{"formula": "Pd4SbP", "sg": "Cmc21", "xc": "DFT (r2SCAN)", "Pd 4d electron count per atom (filled states)": 9.2, "normalized first moment of the occupied Pd 4d projected density of states about E_F [eV]": -3.49, "Sb 5s electron count per atom (filled states)": 1.6, "normalized first moment of the occupied Sb 5s projected density of states about E_F [eV]": -10.01, "Sb 5p electron count per atom (filled states)": 3.3, "normalized first moment of the occupied Sb 5p projected density of states about E_F [eV]": -4.12}
{"formula": "BeTe₄Zn₃", "sg": "#121", "case": "iron replacing zinc, 2a (0, 0, 0), allowed μ_i giving the lowest defect ΔH_f", "xc": "r2SCAN+rVV10 with HSE06 band edges", "formation energy E_f of the defect with charge +1 for a Fermi level at the top of the valence band [eV]": 0.15, "formation energy E_f of the defect with charge 0 for a Fermi level at the top of the valence band [eV]": 0.41, "formation energy E_f of the defect with charge -1 for a Fermi level at the top of the valence band [eV]": 1.96, "formation energy E_f of the defect with charge -2 for a Fermi level at the top of the valence band [eV]": 5.30}